Computed values

With r2SCAN, we obtain for LiBa₄CuO₄(CO₃)₂ (I4̄2m) (remark: signs depend on the cell's orientation) a 41 component of the linear electro-optic tensor r of -3.78 pm/V and a 63 component of the linear electro-optic tensor r of -1.28 pm/V.
With r2SCAN, we obtain for LiSrB3S6 (Cc) (remark: signs depend on the cell's orientation) a 62 component of the linear electro-optic tensor r of -1.32 pm/V, a 51 component of the linear electro-optic tensor r of -1.02 pm/V, a 21 component of the linear electro-optic tensor r of -1.01 pm/V, a 11 component of the linear electro-optic tensor r of 0.85 pm/V, a 31 component of the linear electro-optic tensor r of -0.74 pm/V and a 42 component of the linear electro-optic tensor r of 0.63 pm/V.
Calculations on AgZn₃InS₅ (P1) with r2SCAN (remark: signs depend on the cell's orientation) yield a 51 component of the linear electro-optic tensor r of -0.20 pm/V, a 42 component of the linear electro-optic tensor r of -0.20 pm/V, a 22 component of the linear electro-optic tensor r of -0.18 pm/V, a 23 component of the linear electro-optic tensor r of -0.18 pm/V, a 32 component of the linear electro-optic tensor r of -0.16 pm/V and a 33 component of the linear electro-optic tensor r of 0.14 pm/V.
With r2SCAN and r2SCAN+rVV10, we obtain for ordered Mg₀.₇₅Cd₀.₂₅Te (P4̄m2) (remark: signs depend on the cell's orientation) a 51 component of the linear electro-optic tensor r of 2.55 pm/V and a 13 component of the linear electro-optic tensor r of 2.48 pm/V.